DFT results

Formula, Symmetry, Method, Result
antiperovskite Mg3BiN, -, r2SCAN meta-GGA, ΔE_hull 0.0 meV/atom; cohesive energy (E_coh) 3.08 eV atom⁻¹; calculated density 5.79 g/cm^3; formation energy per atom including spin-orbit coupling -0.618 eV atom⁻¹
NiCo2Ti3(PO4)6, R3, r2SCAN+U, ΔE_hull 18 meV/atom; calculated density 3.41 g/cm^3
monoclinic La6 N1 Si2, "P21/c, No. 14", r2SCAN meta-GGA, ΔE_hull 11 meV/atom; cohesive energy (E_coh) 4.93 eV atom⁻¹; calculated density 5.67 g/cm^3
Rb3Ca2US6, C2/m, r2SCAN+rVV10, ΔE_hull 0.0 meV/atom; cohesive energy (E_coh) 4.54 eV atom⁻¹; calculated density 3.87 g/cm^3; formation energy per atom including spin-orbit coupling -1.936 eV atom⁻¹
NaAuTe2, P21/c, r2SCAN+rVV10, ΔE_hull 0.0 meV/atom; cohesive energy (E_coh) 2.96 eV atom⁻¹; calculated density 6.79 g/cm^3; formation energy per atom including spin-orbit coupling -0.471 eV atom⁻¹
Na7H5O, Cmcm, r2SCAN meta-GGA, ΔE_hull 35 meV/atom; cohesive energy (E_coh) 2.20 eV atom⁻¹; calculated density 1.66 g/cm^3
CsKTe, P4/nmm, r2SCAN+rVV10, ΔE_hull 24 meV/atom; cohesive energy (E_coh) 2.65 eV atom⁻¹; calculated density 3.59 g/cm^3; formation energy per atom including spin-orbit coupling -1.242 eV atom⁻¹
CaCu2GeSe4, I-42m, r2SCAN meta-GGA, ΔE_hull 85 meV/atom; cohesive energy (E_coh) 3.71 eV atom⁻¹; calculated density 4.81 g/cm^3
K3CuNi2F9, C2/m, r2SCAN+U, ΔE_hull 11 meV/atom; calculated density 4.00 g/cm^3
monoclinic In1 O6 Ru1 Sr2, "C2/m, No. 12", r2SCAN meta-GGA, ΔE_hull 0.0 meV/atom; cohesive energy (E_coh) 5.15 eV atom⁻¹; calculated density 6.21 g/cm^3
rhombohedral K3 Np1 Pu3 Te8, "R-3m, No. 166", r2SCAN+rVV10, ΔE_hull 44 meV/atom; cohesive energy (E_coh) 3.95 eV atom⁻¹; calculated density 6.05 g/cm^3
MgAgSb, F-43m, r2SCAN meta-GGA, ΔE_hull 35 meV/atom; cohesive energy (E_coh) 2.63 eV atom⁻¹; calculated density 5.71 g/cm^3; formation energy per atom including spin-orbit coupling -0.251 eV atom⁻¹